Computed values

Calculations on BaWO4 (I41/amd, No. 141) with hybrid DFT (HSE06) yield a magnetic moment of 0.00 μB per atom.
Calculations on Pd2InGa (P4/mmm) with DFT (r2SCAN) yield a magnetic moment of 0.00 μB per atom.
With r2SCAN+rVV10, we obtain for BaBi (Cmmm, No. 65) a magnetic moment of 0.00 μB per atom.
With DFT (r2SCAN), we obtain for scheelite-type PbThV2O8 (I-4, No. 82) a magnetic moment of 0.00 μB per atom.
With r2SCAN+rVV10, we obtain for CrNbO4 (I41md, No. 109) a magnetic moment of 0.00 μB per atom.
Calculations on half-Heusler LuAuSn with r2SCAN+rVV10 yield a magnetic moment of 0.00 μB per atom.
Calculations on SrLaTc4Si4 (P4/mmm, No. 123) with DFT (r2SCAN) (remark: the magnetic order is undecided) yield a magnetic moment of 0.00 μB per atom.
With r2SCAN+rVV10, we obtain for La3TiSb5 (P63/mcm, No. 193) a magnetic moment of 0.00 μB per atom.
Calculations on MoZnB (Cmcm) with DFT (r2SCAN) yield a magnetic moment of 0.00 μB per atom.
With DFT (r2SCAN), we obtain for K4Cu4AlF15 (P21/m) a magnetic moment of 0.00 μB per atom.
With DFT (PBE), we obtain for Ni7Pt2Al7 (R-3m, No. 166) a magnetic moment of 0.00 μB per atom.
With hybrid DFT (HSE06), we obtain for PbTi(BO3)2 (R-3, No. 148) a magnetic moment of 0.00 μB per atom.